crystal, space group, theory, result
InMg2, P-62m, r²SCAN, % change in a per 1% change in cell volume 0.29; percent expansion of the c axis for 1% volume expansion 0.41
Al2C2Ca, P-3m1, r²SCAN, % change in a per 1% change in cell volume 0.30; percent expansion of the c axis for 1% volume expansion 0.39
HoO6RhSr3, R-3c, r²SCAN, % change in a per 1% change in cell volume 0.38; percent expansion of the c axis for 1% volume expansion 0.24
clinopyroxene CaGe2MgO6, -, r²SCAN, % change in a per 1% change in cell volume 0.29; percentage b-axis strain at 1% volumetric strain 0.45; percent expansion of the c axis for 1% volume expansion 0.34